HSE06 gives HgBO₂ in C2 a formation energy per atom of -1.65 eV per atom.

r2SCAN gives Ga₄Sb₂O₉ in P3̄c1 a formation energy per atom of -1.82 eV per atom.

r2SCAN predicts that UCo₃B₂ in P6/mmm has a formation energy per atom of -0.35 eV per atom.

r2SCAN gives ordered W₀.₈₇₅Mo₀.₁₂₅ in Pm3̄ a formation energy per atom of 0.12 eV per atom.

PET-OMat-S (machine-learned potential) predicts that Pd₂CuIn in P3m1 has a formation energy per atom of -0.02 eV per atom.

r2SCAN+rVV10 predicts that CsCa₂InBr₆ in R3 has a formation energy per atom of -1.94 eV per atom.

r2SCAN+rVV10 predicts that Li₃GaO₃ in Pm3̄m has a formation energy per atom of -2.03 eV per atom.

r2SCAN+rVV10 predicts that LiAsClF5 in P1 has a formation energy per atom of -2.31 eV per atom.

PBE gives CuGaI4 in I-4 a formation energy per atom of -0.41 eV per atom.

Experiment gives LiFeO2 (cubic, Fm-3m) a formation enthalpy of -769 kJ/mol (298 K). r2SCAN predicts that beta-LiFeO₂ has a formation energy per atom of -1.89 eV per atom.

r2SCAN+rVV10 gives Np₂C in R3̄m a formation energy per atom of 0.05 eV per atom.

BLYP gives ordered Hf₀.₂₅Ti₀.₇₅C in P4/mmm a formation energy per atom of -0.94 eV per atom.

MACE-MPA-0 (machine-learned potential) gives AgNi₃In₂ in P6̄m2 a formation energy per atom of -0.05 eV per atom.

HSE06 gives NaMnF₅ in Immm a formation energy per atom of -2.59 eV per atom.

In the lab, TiAl (P4/mmm) shows a formation enthalpy of -75 kJ/mol, or -0.389 eV/atom (298 K). LDA predicts that TiAl in P3̄m1 has a formation energy per atom of -0.16 eV per atom.

r2SCAN+rVV10 gives BaSrNBr in R3̄m a formation energy per atom of -1.52 eV per atom.